CaAuAs [P-6m2], +3% uniaxial strain along [1-100]
functional: optPBE-vdW
volume: 23.7 A^3/atom

orthorhombic antiperovskite Ba3SiO
functional: r²SCAN + spin-orbit coupling
remark: The undoped crystal's own electrons and holes change the coefficient by 10 μV/K or more up to 10¹⁹ per cm³ at 600 K and up to 10²⁰ at 900 K, and the second set's often at heavier doping and lower temperature too. Those values, of which some even have their sign reversed, hang on the gap, and on giving electrons and holes the same relaxation time. r2SCAN usually makes a gap too narrow. HSE06 gives these bands a gap of 0.60 eV
thermoelectric power of the undoped crystal parallel to the c axis at 300 K: 322 μV K⁻¹
thermoelectric power of the undoped crystal parallel to the c axis at 600 K: 188 μV K⁻¹
thermoelectric power of the undoped crystal parallel to the c axis at 900 K: 111 μV K⁻¹

Ge2Sb2Se5 [P-3m1]
functional: r²SCAN + spin-orbit coupling
spin splitting of the valence band: 0.00 meV
spin-splitting parameter α of the valence band: 0.00 eV Å
conduction-band spin splitting: 0.00 meV
CB spin-splitting coefficient α: 0.00 eV Å

Hf3ZrO8 [P-1], chlorine substituting for oxygen (ClO), site 2i at 0.43 0.35 0.83
functional: r²SCAN with HSE06 band edges
remark: further charges may be stable
(0/+1) donor level above the valence band: 4.61 eV
(0/+1) donor level below the conduction band: 0.90 eV